Calculated properties

Crystal & Space group & Functional & Result \\
\hline
Ba3Mg7Al2 & R-3m & r²SCAN & bulk resistivity times mean free path along the axis where the product is largest 26.8 ×10⁻¹⁶ Ω m² \\
MgNiRuGa & Pmmm & r²SCAN & bulk resistivity times mean free path along the axis where the product is largest 18.8 ×10⁻¹⁶ Ω m² \\
YCuZn & C2/m & r²SCAN & bulk resistivity times mean free path along the axis where the product is largest 21.6 ×10⁻¹⁶ Ω m² \\
Sc4GeCBi & Cmcm & r²SCAN & bulk resistivity times mean free path along the axis where the product is largest 28.0 ×10⁻¹⁶ Ω m² \\
6H-Ba3YIr2O9 & - & r²SCAN & bulk resistivity times mean free path along the axis where the product is largest 121 ×10⁻¹⁶ Ω m²; charge-current spin polarization P_j -52 % \\
Y6Ag2Zn & Immm & r²SCAN & bulk resistivity times mean free path along the axis where the product is largest 40.2 ×10⁻¹⁶ Ω m² \\
Cu5AgAu2 & Pbam & r²SCAN & bulk resistivity times mean free path along the axis where the product is largest 10.3 ×10⁻¹⁶ Ω m² \\
NbFe3 & P6_3/mmc & r²SCAN & bulk resistivity times mean free path along the axis where the product is largest 19.8 ×10⁻¹⁶ Ω m²; charge-current spin polarization P_j 14 % \\
SrAg3Zn2 & Cmcm & r²SCAN & bulk resistivity times mean free path along the axis where the product is largest 27.3 ×10⁻¹⁶ Ω m² \\
GaTi5S8 & C2/m & r²SCAN & bulk resistivity times mean free path along the axis where the product is largest 115 ×10⁻¹⁶ Ω m² \\
Ti5Ga2P2 & Cmce & r²SCAN & bulk resistivity times mean free path along the axis where the product is largest 29.7 ×10⁻¹⁶ Ω m² \\
WMo2 & Cmmm & r²SCAN & bulk resistivity times mean free path along the axis where the product is largest 8.18 ×10⁻¹⁶ Ω m² \\
Ni5Ga2Sb & I4/mmm & r²SCAN & bulk resistivity times mean free path along the axis where the product is largest 19.6 ×10⁻¹⁶ Ω m²; charge-current spin polarization P_j 24 % \\
NbV2Ga & P4/mmm & r²SCAN & bulk resistivity times mean free path along the axis where the product is largest 35.6 ×10⁻¹⁶ Ω m² \\
Ti3GeC & Cmcm & r²SCAN & bulk resistivity times mean free path along the axis where the product is largest 23.7 ×10⁻¹⁶ Ω m² \\
Ruddlesden–Popper Sr2LaMn2O7 & - & r2SCAN+U & bulk resistivity times mean free path along the axis where the product is largest 475 ×10⁻¹⁶ Ω m²; charge-current spin polarization P_j 100 % \\